DFT-PBE predicts that TiMo in Cmmm has a volume of the unit cell (4 atoms) of 63.77 Å³.
DFT-r2SCAN gives tetragonal Sc4In2C in I4/mmm a conventional cell volume (Z = 2) of 300.7 Å³.
PET-MAD-S 1.6 (machine-learned potential) predicts that trigonal NbSiCSn in P3m1 has a cell volume V of 69.90 Å³ and a number of atoms in the cell of 4.
DFT-r2SCAN gives trigonal LiAgRhF6 in P-31c a conventional cell volume (18 atoms) of 227.0 Å³.
rev-vdW-DF2 predicts that trigonal MoVSSe3 in P3m1 has a cell volume V (6 atoms) of 115.4 Å³.
r2SCAN+D3(BJ) predicts that alpha-As2Te3 has a unit-cell volume of 580.1 Å³ and a number of atoms in the cell of 20.
r2SCANh gives triclinic Ti3O(CO3)5 in P1 a volume of the conventional unit cell of 823.0 Å³ and a number of atoms in the cell of 72.
MACE-MPA-0 (machine-learned potential) predicts that CaIrRhO6 in P312 has a unit cell volume (Z = 1) of 120.9 Å³ and a volume per atom of 13.43 Å³.